Simulation summary

SnPd₄Ca₂Sb₃ (P4̄m2) | r²SCAN | ε2^inter(3 eV) 7.5 | ε2^inter(5 eV) 6.8
Pd5As (C2/m) | r²SCAN | ε2^inter(0.5 eV) 97 | ε2^inter(0.75 eV) 71 | ε2^inter(1 eV) 52 | ε2^inter(1.25 eV) 39 | ε2^inter(1.5 eV) 32 | ε2^inter(2 eV) 20
Hf3Zr3CuSb2 (P-62m) | r²SCAN | ε2^inter(0.5 eV) 32 | ε2^inter(0.75 eV) 29 | ε2^inter(1 eV) 25 | ε2^inter(1.25 eV) 28 | ε2^inter(1.5 eV) 25 | ε2^inter(2 eV) 18
Pd₂CoTi (P4/mmm) | r²SCAN | ε2^inter(0.5 eV) 25 | ε2^inter(0.75 eV) 24 | ε2^inter(1 eV) 27 | ε2^inter(1.25 eV) 40 | ε2^inter(1.5 eV) 45 | ε2^inter(2 eV) 48
GaAu₂CuSc₄ (R3̄m) | r²SCAN | ε2^inter(3 eV) 10 | ε2^inter(5 eV) 8.3
AuBe5-type Cu₅Zr | r²SCAN | ε2^inter(0.5 eV) 54 | ε2^inter(0.75 eV) 64 | ε2^inter(1 eV) 42 | ε2^inter(1.25 eV) 34 | ε2^inter(1.5 eV) 36 | ε2^inter(2 eV) 25
Mg2NiAu (P4/mmm) | r²SCAN | ε2^inter(3 eV) 8.7 | ε2^inter(5 eV) 3.2
Sn₇Cu₂Ca₆ (C2/m) | r²SCAN | ε2^inter(3 eV) 11 | ε2^inter(5 eV) 6.0
AgSb (P-1) | r²SCAN | ε2^inter(0.5 eV) 20 | ε2^inter(0.75 eV) 22 | ε2^inter(1 eV) 21 | ε2^inter(1.25 eV) 22 | ε2^inter(1.5 eV) 22 | ε2^inter(2 eV) 23
Co2HfGa (Fm-3m) | r²SCAN | ε2^inter(3 eV) 15 | ε2^inter(5 eV) 14
Al5Si (P-62m) | r²SCAN | ε2^inter(3 eV) 5.3 | ε2^inter(5 eV) 1.3
BaScAu2Sb2 (P-3m1) | r2SCAN+rVV10 | ε2^inter(0.5 eV) 14 | ε2^inter(0.75 eV) 13 | ε2^inter(1 eV) 13 | ε2^inter(1.25 eV) 13 | ε2^inter(1.5 eV) 23 | ε2^inter(2 eV) 19